Formula, Symmetry, Method, Result
Tl3SbF6, R3, HSE06, volume of the unit cell (hexagonal axes) 638.0 Å³; number of atoms in the cell 30
Zn2SeS, P-4m2, PBEsol, conventional cell volume 83.14 Å³; number of formula units Z 1